Computed values

* Sc₂HfSi₂ [P4/mbm]: DFT-r2SCAN states at the Fermi level 0.87 per eV per atom
* TaRu₃Si₂ [P4/mmm]: DFT-r2SCAN states at the Fermi level 0.55 per eV per atom
* La3GaSi2 [Pnma]: DFT-r2SCAN states at the Fermi level 0.53 per eV per atom
* La9In2Ga [P4/mmm]: DFT-r2SCAN states at the Fermi level 1.27 per eV per atom